DFT results

Ce₂Rh₃Be (R3̄m, #166) by r2SCAN => imaginary part of the dielectric constant due to interband transitions at 0.5 eV 62, imaginary part of the dielectric constant due to interband transitions at 0.75 eV 50, imaginary part of the dielectric constant due to interband transitions at 1 eV 40, imaginary part of the dielectric constant due to interband transitions at 1.25 eV 35, imaginary part of the dielectric constant due to interband transitions at 1.5 eV 32, imaginary part of the dielectric constant due to interband transitions at 2 eV 33
La₂PdPtSn₄ (Pm, #6) by r2SCAN => imaginary part of the dielectric constant due to interband transitions at 3 eV 15, imaginary part of the dielectric constant due to interband transitions at 5 eV 8.3
YRh₂In (P4/mmm, #123) by r2SCAN => imaginary part of the dielectric constant due to interband transitions at 3 eV 9.5, imaginary part of the dielectric constant due to interband transitions at 5 eV 10
CaPtSi (Pnma) by r2SCAN => imaginary part of the dielectric constant due to interband transitions at 3 eV 10, imaginary part of the dielectric constant due to interband transitions at 5 eV 5.9
Sr₂Au₅Ga₄ (Fmmm, #69) by r2SCAN => imaginary part of the dielectric constant due to interband transitions at 0.5 eV 92, imaginary part of the dielectric constant due to interband transitions at 0.75 eV 61, imaginary part of the dielectric constant due to interband transitions at 1 eV 45, imaginary part of the dielectric constant due to interband transitions at 1.25 eV 32, imaginary part of the dielectric constant due to interband transitions at 1.5 eV 22, imaginary part of the dielectric constant due to interband transitions at 2 eV 13
Sc4SbN3 (P63/mmc) by r2SCAN => imaginary part of the dielectric constant due to interband transitions at 3 eV 3.6, imaginary part of the dielectric constant due to interband transitions at 5 eV 7.3
Pd₂NiAl (Fm3̄m, #225) by r2SCAN => imaginary part of the dielectric constant due to interband transitions at 0.5 eV 100, imaginary part of the dielectric constant due to interband transitions at 0.75 eV 47, imaginary part of the dielectric constant due to interband transitions at 1 eV 28, imaginary part of the dielectric constant due to interband transitions at 1.25 eV 20, imaginary part of the dielectric constant due to interband transitions at 1.5 eV 14, imaginary part of the dielectric constant due to interband transitions at 2 eV 14
Ag4Al (I4/m) by r2SCAN => imaginary part of the dielectric constant due to interband transitions at 0.5 eV 62, imaginary part of the dielectric constant due to interband transitions at 0.75 eV 35, imaginary part of the dielectric constant due to interband transitions at 1 eV 12, imaginary part of the dielectric constant due to interband transitions at 1.25 eV 6.0, imaginary part of the dielectric constant due to interband transitions at 1.5 eV 3.6, imaginary part of the dielectric constant due to interband transitions at 2 eV 2.7
Sc₂ZrTiP₄ (P2/m, #10) by r2SCAN => imaginary part of the dielectric constant due to interband transitions at 0.5 eV 18, imaginary part of the dielectric constant due to interband transitions at 0.75 eV 13, imaginary part of the dielectric constant due to interband transitions at 1 eV 12, imaginary part of the dielectric constant due to interband transitions at 1.25 eV 11, imaginary part of the dielectric constant due to interband transitions at 1.5 eV 11, imaginary part of the dielectric constant due to interband transitions at 2 eV 11
Sc₃PdAg₂ (P4/mmm, #123) by r2SCAN => imaginary part of the dielectric constant due to interband transitions at 3 eV 7.3, imaginary part of the dielectric constant due to interband transitions at 5 eV 8.7
SrAgZnGa₂ (I4̄m2, #119) by r2SCAN => imaginary part of the dielectric constant due to interband transitions at 0.5 eV 55, imaginary part of the dielectric constant due to interband transitions at 0.75 eV 24, imaginary part of the dielectric constant due to interband transitions at 1 eV 15, imaginary part of the dielectric constant due to interband transitions at 1.25 eV 15, imaginary part of the dielectric constant due to interband transitions at 1.5 eV 15, imaginary part of the dielectric constant due to interband transitions at 2 eV 16
ZrSiSb (P4/nmm, #129) by r2SCAN => imaginary part of the dielectric constant due to interband transitions at 0.5 eV 15, imaginary part of the dielectric constant due to interband transitions at 0.75 eV 12, imaginary part of the dielectric constant due to interband transitions at 1 eV 12, imaginary part of the dielectric constant due to interband transitions at 1.25 eV 14, imaginary part of the dielectric constant due to interband transitions at 1.5 eV 16, imaginary part of the dielectric constant due to interband transitions at 2 eV 15